{"formula": "Ni2PtIn", "sg": "#139", "xc": "r2SCAN", "mean imaginary dielectric constant ε₂ due to interband transitions at wavelengths of 800 to 2500 nm": 48}
{"formula": "Pt4BiP", "sg": "C2/m", "xc": "r2SCAN", "mean imaginary dielectric constant ε₂ due to interband transitions at wavelengths of 800 to 2500 nm": 41}
{"formula": "BaAuIn2", "sg": "#63", "xc": "r2SCAN", "mean imaginary dielectric constant ε₂ due to interband transitions at wavelengths of 800 to 2500 nm": 29}
{"formula": "Pd2Pt4Cu", "sg": "#12", "xc": "r2SCAN", "mean imaginary dielectric constant ε₂ due to interband transitions at wavelengths of 800 to 2500 nm": 85}
{"formula": "Cu4Ag", "sg": "#129", "xc": "r2SCAN", "mean imaginary dielectric constant ε₂ due to interband transitions at wavelengths of 800 to 2500 nm": 6.9}
{"formula": "YPd3Ag2", "sg": "#65", "xc": "r2SCAN", "mean imaginary dielectric constant ε₂ due to interband transitions at wavelengths of 800 to 2500 nm": 21}
{"formula": "Sr2Rh3Sb2", "sg": "#12", "xc": "r2SCAN", "mean imaginary dielectric constant ε₂ due to interband transitions at wavelengths of 800 to 2500 nm": 24}
{"formula": "Ba2Sn2Sb2As", "sg": "#12", "xc": "r²SCAN+rVV10", "mean imaginary dielectric constant ε₂ due to interband transitions at wavelengths of 800 to 2500 nm": 13}
{"formula": "Pd15CuZn4", "sg": "P4/mmm", "xc": "r2SCAN", "mean imaginary dielectric constant ε₂ due to interband transitions at wavelengths of 800 to 2500 nm": 38}
{"formula": "Pd2AuZn3", "sg": "P4/mmm", "xc": "r2SCAN", "mean imaginary dielectric constant ε₂ due to interband transitions at wavelengths of 800 to 2500 nm": 30}
{"formula": "Y4CuPSe2", "sg": "#10", "xc": "r2SCAN", "mean imaginary dielectric constant ε₂ due to interband transitions at wavelengths of 800 to 2500 nm": 22}
{"formula": "Ba2RhCu", "sg": "#38", "xc": "r2SCAN", "mean imaginary dielectric constant ε₂ due to interband transitions at wavelengths of 800 to 2500 nm": 25}
{"formula": "Sr2PdBi2", "sg": "#12", "xc": "r²SCAN+rVV10", "mean imaginary dielectric constant ε₂ due to interband transitions at wavelengths of 800 to 2500 nm": 16}
{"formula": "NiRhCu4", "sg": "#123", "xc": "r2SCAN", "mean imaginary dielectric constant ε₂ due to interband transitions at wavelengths of 800 to 2500 nm": 42}
{"formula": "MgZr6Sb2", "sg": "P-62m", "xc": "r2SCAN", "mean imaginary dielectric constant ε₂ due to interband transitions at wavelengths of 800 to 2500 nm": 30}
{"formula": "YPd5Si", "sg": "#123", "xc": "r2SCAN", "mean imaginary dielectric constant ε₂ due to interband transitions at wavelengths of 800 to 2500 nm": 15}
{"formula": "Zr2AlSn", "sg": "#11", "xc": "r2SCAN", "mean imaginary dielectric constant ε₂ due to interband transitions at wavelengths of 800 to 2500 nm": 23}
{"formula": "Ca3Pd2Sn4", "sg": "C2/m", "xc": "r2SCAN", "mean imaginary dielectric constant ε₂ due to interband transitions at wavelengths of 800 to 2500 nm": 30}
{"formula": "Ca3Ga2Si4", "sg": "#12", "xc": "r2SCAN", "mean imaginary dielectric constant ε₂ due to interband transitions at wavelengths of 800 to 2500 nm": 22}
{"formula": "MnFe2Ir", "sg": "#123", "xc": "r2SCAN", "mean imaginary dielectric constant ε₂ due to interband transitions at wavelengths of 800 to 2500 nm": 34}
{"formula": "Nb2RuTe4", "sg": "#12", "xc": "r2SCAN", "mean imaginary dielectric constant ε₂ due to interband transitions at wavelengths of 800 to 2500 nm": 23}
{"formula": "Ti4Ta2C5", "sg": "#12", "xc": "r2SCAN", "mean imaginary dielectric constant ε₂ due to interband transitions at wavelengths of 800 to 2500 nm": 27}
{"formula": "GaSnSe2", "sg": "I4/mcm", "xc": "r²SCAN+rVV10", "mean imaginary dielectric constant ε₂ due to interband transitions at wavelengths of 800 to 2500 nm": 6.9}
{"formula": "Hf6CuIn2", "sg": "#189", "xc": "r2SCAN", "mean imaginary dielectric constant ε₂ due to interband transitions at wavelengths of 800 to 2500 nm": 22}
{"formula": "MgIr3Ga2", "sg": "#123", "xc": "r2SCAN", "mean imaginary dielectric constant ε₂ due to interband transitions at wavelengths of 800 to 2500 nm": 16}
{"formula": "La2AgSn3", "sg": "Fmmm", "xc": "r2SCAN", "mean imaginary dielectric constant ε₂ due to interband transitions at wavelengths of 800 to 2500 nm": 27}
{"formula": "VNi4Cu3", "sg": "#139", "xc": "r2SCAN", "mean imaginary dielectric constant ε₂ due to interband transitions at wavelengths of 800 to 2500 nm": 64}
{"formula": "Ba2Ga4Al", "sg": "#11", "xc": "r2SCAN", "mean imaginary dielectric constant ε₂ due to interband transitions at wavelengths of 800 to 2500 nm": 35}
{"formula": "ScNi6Si4", "sg": "#187", "xc": "r2SCAN", "mean imaginary dielectric constant ε₂ due to interband transitions at wavelengths of 800 to 2500 nm": 33}
{"formula": "Ba2Pd2As", "sg": "#12", "xc": "r²SCAN+rVV10", "mean imaginary dielectric constant ε₂ due to interband transitions at wavelengths of 800 to 2500 nm": 15}
{"formula": "KAgSbSe3", "sg": "#11", "xc": "r²SCAN+rVV10", "mean imaginary dielectric constant ε₂ due to interband transitions at wavelengths of 800 to 2500 nm": 7.4}
{"formula": "Y2ZrNiCu2Al3", "sg": "#38", "xc": "r2SCAN", "mean imaginary dielectric constant ε₂ due to interband transitions at wavelengths of 800 to 2500 nm": 30}